Calculated properties

MgCr2S4 in Fd-3m by r²SCAN => maximum phonon frequency 413 cm⁻¹, highest LO phonon frequency at Γ 402 cm⁻¹, phonon band center 258 cm⁻¹, Debye characteristic temperature from the first moment of the phonon spectrum 494 K, width of the widest forbidden frequency range between phonon bands 14 cm⁻¹, zero-point vibrational energy 47.9 meV atom⁻¹
RbCaCuCl4 in P21/m, no. 11 by HSE => calculated lowest direct bandgap 4.54 eV, calculated E_g (with SOC) 4.43 eV
InTi2F8 in Immm, no. 71 by r2SCAN+U => mean atoms-in-molecules (AIM) basin volume for In 28.2 Å^3, mean atoms-in-molecules (AIM) basin volume for Ti 8.3 Å^3, mean atoms-in-molecules (AIM) basin volume for F 16.9 Å^3
Y3Ag2Ga in P4/mmm, no. 123 by GGA-PBEsol => volume 23 Å^3/atom
Ca3CuIrO6(11-1) in C2/c, no. 15, top layer Ca, then CaO2 by r²SCAN => mean specific surface energy 1.00 J/m², average tensile surface stress (τ_11 + τ_22)/2 0.7 N/m
Y3CuSiS7 in P63, no. 173, vacant yttrium site by r2SCAN with HSE06 band edges (remark: further charges may be stable) => number of unpaired electrons (q = +3) 0.00, number of unpaired electrons (q = +1) 0.00, number of unpaired electrons (q = -2) 1, number of unpaired electrons (q = -3) 0.00
fcc copper(110), top layer a half layer of Cu, then Cu by r²SCAN => Cu surface-atom displacement along the outward normal, referenced to the slab center -0.16 Å
Ba3Ga(BO3)3 in R-3, no. 148, absolute temperature 300 K by r²SCAN => κ_ph ∥ a 2.7 W/(m·K), κ_lat (b axis) 2.7 W/(m·K), lattice thermal conductivity along the c axis 3.7 W/(m·K)
MnAu3 in I4/mmm by r²SCAN => Mn spin moment magnitude (with SOC) 4.35 μB
Ti3MnPt12 in Im-3m, no. 229 by GGA-PBEsol => density of states within about 0.4 eV of the Fermi energy 0.496 states/eV per atom, spin polarization near the Fermi level 12.71 %, shear modulus (VRH average) 117.9 GPa, isotropic Young's modulus in the Voigt–Reuss–Hill (VRH) scheme 307.4 GPa, single-crystal elastic constant C11 371.8 GPa, single-crystal elastic constant C12 205.2 GPa
TaW7 in P4/mmm, no. 123 by r²SCAN => mean atoms-in-molecules (AIM) basin volume for Ta 13.8 Å^3, mean atoms-in-molecules (AIM) basin volume for W 16.4 Å^3
Fr2RbZrOF5 in I4mm, no. 107 by r²SCAN => first-neighbor distance r(Zr–O) 1.86 Å, first-neighbor distance r(Zr–F) 2.07 Å, first-neighbor distance r(Rb–F) 2.71 Å, first-neighbor distance r(Fr–F) 3.31 Å
demicheleite-(Br) (bismuth sulfide bromide) by r2SCAN+rVV10 => effective electron mass in the b direction 0.27 m0, effective mass of electrons along the crystallographic c axis 0.63 m0, effective mass of electrons along the crystallographic a axis 1.4 m0
Fe4Zn9 in I-43m by r²SCAN => volumetric mass density 7.70 g/cm³, E_hull (compound itself excluded from the hull) -8 meV atom⁻¹, energy of cohesion 2.48 eV per atom, density of states at the Fermi level 0.31 per eV per atom
Co2ZnSi in P4/mmm by PBEsol+DMFT at 600 K with a fixed double counting, paramagnetic => DMFT bandgap E_g in the PM phase 0.0 eV, m*/m_DFT from DMFT 1.50, DMFT-calculated electronic heat capacity coefficient per f.u. 8.6 mJ/(mol K²), largest single-axis instantaneous local moment from dynamical mean-field theory 1.32 μB, local magnetic moment at long times in dynamical mean-field theory 0.20 μB
K2CuP in Cmcm, no. 63 by r2SCAN+rVV10 => K_0 28 GPa
NbCoRuZn in F-43m by r²SCAN => net spin moment 0.0 μ_B/atom
TiV4Si3 in I4/mcm by r2SCAN + SOC => magnetocrystalline anisotropy constant 0.10 MJ/m³, anisotropy energy E_ani 0.017 meV per magnetic atom
lithium triniobate in Cmcm, no. 63, niobium-on-lithium antisite by r2SCAN with HSE06 band edges (remark: further charges may be stable) => zero-phonon line energy E_ZPL for capture of a hole by the defect with charge +3 2.95 eV, E_rel (h⁺ capture at q = +3) 0.85 eV, mean phonon energy ħω for hole capture at q = +3 90 meV, lower bound on the Huang–Rhys factor S for hole capture in charge state +3 9.4, classical nonradiative hole-trapping barrier (defect charge +3 before capture) 1.31 eV, peak emission energy E_em for hole capture at charge +3 (if radiative) 2.10 eV
Al2Sn2S5 in Pna21, no. 33 by r²SCAN => κ_L along the highest-κ direction at 300 K (r2SCAN, BTE) 1.70 W/(m·K)
MgZnS2 in Pmn21, no. 31 by r²SCAN => m_h* along a 1.0 m0, m_h* along c 1.1 m0, hole effective mass along b 2.4 m0
Sc2Mg2Ag3 in R-3m, no. 166 by r²SCAN => magnitude of the Mg quadrupole coupling constant 4.60 MHz, maximum magnesium nuclear quadrupole resonance (NQR) frequency 1.38 MHz
PtAuTeO6 in C2/c, no. 15 by r²SCAN => spacing between the uppermost valence band and the next one of like spin 0.00 eV
K2PbZrSe4 in P2/m, neutral K-on-Zr antisite, 32-atom cell, from the pure elements by GGA-PBEsol => formation energy 3.3 eV